Simulation summary

Ca2Pd12P7 (space group P-3, No. 147) | DFT-r2SCAN | energy above hull 25 meV/atom | cohesive energy 4.36 eV/atom | states at Fermi level 0.53 per eV per atom | unenhanced Sommerfeld coefficient 26.5 mJ/(mol K²) | density 7.98 g/cm³
ScTiN (space group Pnma) | DFT-r2SCAN | energy above hull 106 meV/atom | cohesive energy 5.86 eV/atom | states at Fermi level 0.51 per eV per atom | unenhanced Sommerfeld coefficient 3.57 mJ/(mol K²) | density 4.15 g/cm³
MnIr3 (space group Cmmm) | DFT-r2SCAN | energy above hull 10 meV/atom | cohesive energy 6.39 eV/atom | states at Fermi level 0.89 per eV per atom | unenhanced Sommerfeld coefficient 8.36 mJ/(mol K²) | density 18.71 g/cm³ | formation energy with spin-orbit coupling -0.249 eV/atom
Lu4Ni13C4 (space group Cmmm, No. 65) | DFT-r2SCAN | energy above hull 0.0 meV/atom | cohesive energy 5.50 eV/atom | states at Fermi level 0.47 per eV per atom | unenhanced Sommerfeld coefficient 23.1 mJ/(mol K²) | density 9.69 g/cm³
Sr2Ir3Ga9 (space group C2/c, No. 15) | DFT-r2SCAN | energy above hull 0.0 meV/atom | cohesive energy 4.19 eV/atom | states at Fermi level 0.34 per eV per atom | unenhanced Sommerfeld coefficient 11.1 mJ/(mol K²) | density 9.32 g/cm³ | formation energy with spin-orbit coupling -0.578 eV/atom
Ti3GaC (space group P2/m, No. 10) | DFT-r2SCAN | energy above hull 112 meV/atom | cohesive energy 5.55 eV/atom | states at Fermi level 0.56 per eV per atom | unenhanced Sommerfeld coefficient 6.60 mJ/(mol K²) | density 5.19 g/cm³
CuAuZn3 (space group Cmcm, No. 63) | DFT-r2SCAN | energy above hull 39 meV/atom | cohesive energy 2.48 eV/atom | states at Fermi level 0.23 per eV per atom | unenhanced Sommerfeld coefficient 2.65 mJ/(mol K²) | density 10.76 g/cm³ | formation energy with spin-orbit coupling -0.138 eV/atom
CaAg4Si2 (space group Cmmm, No. 65) | DFT-r2SCAN | energy above hull 31 meV/atom | cohesive energy 3.46 eV/atom | states at Fermi level 0.31 per eV per atom | unenhanced Sommerfeld coefficient 5.11 mJ/(mol K²) | density 6.75 g/cm³